DFT results

[r2SCAN+U+rVV10] BaSn2VCl8 (P-1): energy above the convex hull = 52 meV atom⁻¹, mass per unit volume = 3.74 g cm⁻³, formation energy with SOC = -1.659 eV/atom
[r2SCAN+U] RbBa2Ni2F11 (I4/mmm): energy above the convex hull = 13 meV atom⁻¹, mass per unit volume = 4.43 g cm⁻³
[r²SCAN] K2NiF4-type K2MgF4: energy above the convex hull = 0.0 meV atom⁻¹, atomisation energy per atom = 4.39 eV/atom, mass per unit volume = 2.88 g cm⁻³ [measured: density = 2.88 g/cm³ (pycnometry)]
[r2SCAN+U] double perovskite CaMnTi2O6 (P42mc): energy above the convex hull = 14 meV atom⁻¹, mass per unit volume = 4.41 g cm⁻³
[r2SCAN+rVV10] C8H2CrN2O5 (C2/c): energy above the convex hull = 537 meV atom⁻¹, atomisation energy per atom = 5.52 eV/atom, mass per unit volume = 1.78 g cm⁻³
[r2SCAN+rVV10] Rb3Tl3CaBr8 (R-3m): energy above the convex hull = 41 meV atom⁻¹, atomisation energy per atom = 3.19 eV/atom, mass per unit volume = 4.32 g cm⁻³, formation energy with SOC = -1.578 eV/atom
[r²SCAN] Rb2KPuF6 (P21/c): energy above the convex hull = 29 meV atom⁻¹, atomisation energy per atom = 4.50 eV/atom, mass per unit volume = 4.54 g cm⁻³, formation energy with SOC = -3.398 eV/atom
[r²SCAN] Mg2CdP2 (P3m1): energy above the convex hull = 42 meV atom⁻¹, atomisation energy per atom = 2.81 eV/atom, mass per unit volume = 3.71 g cm⁻³
[r2SCAN+rVV10] C10H8N6 (P21/c): energy above the convex hull = 273 meV atom⁻¹, atomisation energy per atom = 5.10 eV/atom, mass per unit volume = 1.54 g cm⁻³
[r²SCAN] SrVHTeO6 (P21/c): energy above the convex hull = 0.0 meV atom⁻¹, atomisation energy per atom = 4.97 eV/atom, mass per unit volume = 4.25 g cm⁻³, formation energy with SOC = -2.150 eV/atom
[r2SCAN+rVV10] AgCrO3F (C2/m): energy above the convex hull = 31 meV atom⁻¹, atomisation energy per atom = 4.29 eV/atom, mass per unit volume = 4.58 g cm⁻³
[r2SCAN+U+rVV10] CsMnCl3 (R-3m): energy above the convex hull = 0.0 meV atom⁻¹, mass per unit volume = 3.55 g cm⁻³ [measured: density = 3.49 g/cm³ (CsMnCl3 I (rhombohedral, 9-layer), X-ray density)]
[r2SCAN+U] Hg2Co2SF6 (Fd-3m): energy above the convex hull = 0.0 meV atom⁻¹, mass per unit volume = 6.98 g cm⁻³, formation energy with SOC = -1.829 eV/atom
[r²SCAN] Rb2Ag2F7 (P-1): energy above the convex hull = 78 meV atom⁻¹, atomisation energy per atom = 3.13 eV/atom, mass per unit volume = 3.83 g cm⁻³
[r²SCAN] Li4DyY3S8 (R-3m): energy above the convex hull = 0.0 meV atom⁻¹, mass per unit volume = 3.63 g cm⁻³
[r²SCAN] Na3Ca2RuO6 (C2/m): energy above the convex hull = 0.0 meV atom⁻¹, atomisation energy per atom = 4.71 eV/atom, mass per unit volume = 3.82 g cm⁻³
[r2SCAN+rVV10] C5H11CuN3O3 (P-1): energy above the convex hull = 234 meV atom⁻¹, atomisation energy per atom = 4.29 eV/atom, mass per unit volume = 1.95 g cm⁻³
[r²SCAN] NbPtGa (F-43m): energy above the convex hull = 0.0 meV atom⁻¹, atomisation energy per atom = 5.71 eV/atom, mass per unit volume = 10.85 g cm⁻³, formation energy with SOC = -0.728 eV/atom
[r2SCAN+U] Li6Mn5Fe(BO3)6 (Pm): energy above the convex hull = 2 meV atom⁻¹, mass per unit volume = 3.34 g cm⁻³
[r2SCAN+U] AuIn2PuO8 (C2/m): energy above the convex hull = 125 meV atom⁻¹, mass per unit volume = 8.23 g cm⁻³
[r²SCAN] RbMnPaN3 (P21/m): energy above the convex hull = 28 meV atom⁻¹, atomisation energy per atom = 5.19 eV/atom, mass per unit volume = 5.87 g cm⁻³, formation energy with SOC = -1.087 eV/atom
[r2SCAN+rVV10] KRaPS4 (Pnma): energy above the convex hull = 6 meV atom⁻¹, atomisation energy per atom = 4.00 eV/atom, mass per unit volume = 3.47 g cm⁻³, formation energy with SOC = -1.365 eV/atom
[r2SCAN+U] NiCo3(PO4)4 (Pm): energy above the convex hull = 82 meV atom⁻¹, mass per unit volume = 3.90 g cm⁻³
[r²SCAN] K5ScO4 (Pmmn): energy above the convex hull = 14 meV atom⁻¹, atomisation energy per atom = 3.89 eV/atom, mass per unit volume = 2.44 g cm⁻³
[r2SCAN+U] weberite Na2MnGaF7: energy above the convex hull = 15 meV atom⁻¹, mass per unit volume = 3.56 g cm⁻³
[r2SCAN+rVV10] Rb2AgCdBr5 (Cmc21): energy above the convex hull = 22 meV atom⁻¹, atomisation energy per atom = 2.84 eV/atom, mass per unit volume = 4.60 g cm⁻³
[r2SCAN+U] KAgPuBr6 (P-31c): energy above the convex hull = 21 meV atom⁻¹, mass per unit volume = 4.42 g cm⁻³
[r2SCAN+rVV10] C12H12N2O2S2 (P21/c): energy above the convex hull = 327 meV atom⁻¹, atomisation energy per atom = 4.76 eV/atom, mass per unit volume = 1.58 g cm⁻³
[r²SCAN] spinel FeRh2S4: energy above the convex hull = 0.0 meV atom⁻¹, atomisation energy per atom = 4.51 eV/atom, mass per unit volume = 5.35 g cm⁻³
[r2SCAN+rVV10] C7H9AgF4O4S2 (P-1): energy above the convex hull = 245 meV atom⁻¹, atomisation energy per atom = 4.38 eV/atom, mass per unit volume = 2.35 g cm⁻³
[r²SCAN] SrNpVO6 (P312): energy above the convex hull = 124 meV atom⁻¹, atomisation energy per atom = 6.12 eV/atom, mass per unit volume = 5.99 g cm⁻³, formation energy with SOC = -3.051 eV/atom
[r2SCAN+U] Na2Ni2RuO6 (C2/m): energy above the convex hull = 45 meV atom⁻¹, mass per unit volume = 4.84 g cm⁻³